Computed values

We ran HSE06+SOC on hole-type charge carriers in Al₄GeO₈ (No. 12) (remark: The holes are so heavy that they may hop rather than move in bands, which the calculation assumes) and found that its thermoelectric power (TEP) at room temperature with doping of 1e+18 per cubic centimetre is 712 uV/K, its thermoelectric power (TEP) at room temperature with doping of 1e+19 per cubic centimetre is 513 uV/K, its thermoelectric power (TEP) at room temperature with doping of 1e+20 per cubic centimetre is 315 uV/K and its thermoelectric power (TEP) at room temperature with doping of 1e+21 per cubic centimetre is 121 uV/K.